compound, functional, concentration derivative of the stacking fault energy [mJ/m² per at.%], SFE of the solute-free matrix [mJ/m²], lattice volume expansion per solute atom [Å3]
I in Ag, DFT (r2SCAN), -3.227, 18.212, 17.072